Computed values

r2SCAN+rVV10 run on ordered Hg₀.₅Cd₀.₅Te (space group Pmn2₁) finished: electron effective mass along a = 0.040 m₀, conduction-band effective mass along b = 0.044 m₀, electron effective mass along the c axis = 0.044 m₀
r2SCAN+rVV10 run on NpPo (space group R-3m), 237Np Mössbauer spectroscopy finished: isomeric shift of Np referred to NpAl₂ = 32 mm/s
r2SCAN run on HgCd(SeCN)₄ (space group I-4) finished: C16 = -0.1 GPa
r2SCAN run on AgIn₂Al (space group R3m) finished: absorption cross section per unit volume of a small sphere in water from 400 to 700 nm = 4.9 μm²/μm³, absorption cross section per unit volume of a small sphere in water from 700 to 1350 nm = 1.7 μm²/μm³
r2SCAN run on La₂NiGa₁₀ (001) surface (space group I4/mmm), Ga termination above 2 Ga and Ga and, on the other side, La termination above Ga finished: mean specific surface energy = 1.10 J/m^2, mean direction-averaged surface stress (tensile positive) = 0.8 N/m
r2SCAN run on MnScO₃ (space group P2₁/c) finished: rigidity modulus = 72 GPa, Young's modulus = 185 GPa
r2SCAN run on Ca3Ag4Si3 (space group P4/mmm) finished: magnetization M = 0.00 μ_B/atom
r2SCAN with HSE06 band edges run on Lu₂SiO₅ (space group P2₁/c), arsenic substitutional on silicon (AsSi), growth conditions most conducive to defect formation finished: defect formation energy of the +1 charge state for E_F at the valence band edge = -2.38 eV, defect formation energy of the 0 charge state for E_F at the valence band edge = 1.63 eV, defect formation energy of the -1 charge state for E_F at the valence band edge = 4.96 eV
r2SCAN with HSE06 band edges run on 24R-SiC (space group R3m), aluminum substitutional on carbon (AlC), Wyckoff position 3a (0, 0, 0.24) (remark: further charges may be stable) finished: ε(0/-) − E_v = 2.25 eV, E_c − ε(0/-) = 0.36 eV [experiment: SiC (6H, P63mc): defect level above the valence band = 0.28 eV (for Al, acceptor, first of three split levels, electroluminescence); SiC (phase not stated): defect level above the valence band = 0.25 eV (for Al, acceptor)]
r2SCAN+rVV10 shifted to the HSE06 gap run on Ba2Zr6PCl17 (space group I4/m) finished: theoretical absorption threshold measured from the band-gap energy = 0.04 eV, absorption threshold for vertical transitions at α = 10 μm⁻¹ = 0.88 eV, absorption coefficient at 589 nm from direct transitions = 0.00 per μm, ideal solar cell efficiency η (thickness L = 0.5 μm, direct absorption) = 16.5 %
r2SCAN run on ScTa₄Mn₅ (space group P4/mmm) finished: reflectance at a wavelength of 450 nm = 54 %, reflectance at a wavelength of 550 nm = 53 %, reflectance at a wavelength of 633 nm = 56 %, reflectance at a wavelength of 650 nm = 56 %
r2SCAN and r2SCAN+rVV10 run on YAlSe₃ (space group Ama2) (remark: signs depend on the cell's orientation) finished: clamped-ion electro-optic coefficient r33 = 1.61 pm/V, clamped-ion electro-optic coefficient r23 = 0.01 pm/V, clamped-ion electro-optic coefficient r51 = -1.12 pm/V, clamped-ion electro-optic coefficient r13 = -1.12 pm/V, clamped-ion electro-optic coefficient r42 = 0.00 pm/V